Simulation summary

ZrNBr [Pmmn] was studied in optB86b-vdW, where its exfoliation energy (E$_{exf}$) equals 16.4 meV/Å^2 and its monolayer electron affinity equals 4.71 eV.
Within r2SCAN+rVV10, matlockite-type CaHBr is found to have an exfoliation energy (E$_{exf}$) of 16.7 meV/Å^2.